Simulation summary

Task: estimate the MACE-MPA-0 (machine-learned potential) result for monoclinic Ag2CdGeTe3Se (Cm, monoclinic).
Answer: enthalpy of formation -0.24 eV/atom

Q: What does HSE give for hexagonal CsLuTe2 (P6_3/mmc, hexagonal)?
A: The calculated E_g is 1.98 eV.